{"compound": "amorphous H50Si18N17B15 at 2.153 g/cm³", "method": "r²SCAN+rVV10", "remark": "a learned potential made the glass", "elastic modulus [GPa]": 113, "mean bond distance [angstrom]": 1.758, "formation energy per atom [eV atom⁻¹]": -0.234, "pressure (−Tr(σ)/3) [GPa]": 11}
{"compound": "amorphous Si75H20C5 at 2.280 g/cm³", "method": "r²SCAN+rVV10", "remark": "a learned potential made the glass", "elastic modulus [GPa]": 104.558, "average CN": 4.009, "mean bond distance [angstrom]": 2.310, "formation energy per atom [eV atom⁻¹]": 0.219, "pressure (−Tr(σ)/3) [GPa]": 3.239}